DFT results

compound; space group; functional; result
Co1 Ni2 Pt1 Si5; P3m1; DFT (PBEsol); "volume of the unit cell 119.3 Å³; number of formula units Z 1"
Be1 Hf3 Ir3 Si2; P-62m; DFT (r2SCAN); "volume of the unit cell 136.3 Å³; number of formula units Z 1; volume per atom 15.14 Å³"
C2 Er2 Fe1 Ni1; P42/mmc; DFT (r2SCAN); "volume of the unit cell (Z = 4) 357.4 Å³; volume per atom 14.89 Å³"
Al6 Co1 Ni1 Ru1; P3m1; SevenNet-0 (machine-learned potential); "volume of the unit cell 141.5 Å³; number of atoms in the cell 9"
Ir17 Mg36 Ru1; P4/mmm; DFT (r2SCAN); "volume of the unit cell 891.0 Å³; number of atoms in the cell 54"
Cs1 Cu2 Se4 V1; Pma2; DFT (r2SCAN); "volume of the unit cell 477.6 Å³; number of atoms in the cell 16"
Ga2 O7 Si2; Fd-3m; DFT (PBEsol); "volume of the unit cell 761.7 Å³; number of formula units Z 8; volume per atom 8.656 Å³"
Pd2 Si2 Zr1; Cmc21; DFT (PBEsol); volume of the unit cell (20 atoms) 311.2 Å³
Cr3RhS6; P-1; DFT (PBE); "volume of the unit cell 323.4 Å³; number of formula units Z 2; volume per atom 16.17 Å³"
Ga2S3; Cm; DFT (PBEsol); volume of the unit cell (Z = 4) 474.6 Å³
Cu1 Fr5 O2 Po1; P4/mmm; DFT (PBEsol); "volume of the unit cell 350.3 Å³; number of atoms in the cell 9; volume per atom 38.93 Å³"
Cl1 Nd2 O2 P1; P21/m; DFT (r2SCAN); volume of the unit cell (Z = 4) 461.3 Å³
Co2 F7 Ga1; P-1; r²SCAN+U; "volume of the unit cell 229.8 Å³; number of formula units Z 2"
ZrAu2Al; P63/mmc; EAM (force field); volume of the unit cell (8 atoms) 161.8 Å³
Bi2 Hf3 P2 Ta1; P3m1; PET-OMAD-S (machine-learned potential); "volume of the unit cell 162.3 Å³; number of formula units Z 1"
rutile HfO2; -; revPBE; volume of the unit cell (Z = 2) 78.31 Å³
O9 Pb3 Sn2 Ta1; P-3m1; DFT (PBEsol); volume of the unit cell (Z = 1) 207.4 Å³
Cu1 Mg2 Nb2 O8; C2/c; r²SCAN+U; "volume of the unit cell (52 atoms) 576.2 Å³; volume per atom 11.08 Å³"
cubic ScPb2TaO6; -; MACE-MPA-0 (machine-learned potential); volume of the unit cell (Z = 4) 554.3 Å³
B7 H3 O9; R3; DFT (PBE); "volume of the unit cell (hexagonal axes) 1582 Å³; number of atoms in the cell 57"
TiRuAl2; F-43m; B1WC; "volume of the unit cell 223.4 Å³; number of formula units Z 4"
P1 Si1; P2/m; DFT (r2SCAN); volume of the unit cell (16 atoms) 328.8 Å³
Cd2 S2 Se1 Zn1; Cmc21; DFT (PBEsol); volume of the unit cell (Z = 4) 571.2 Å³
TiHfCN; P4/mmm; DFT (PBE); "volume of the unit cell 44.08 Å³; number of formula units Z 1"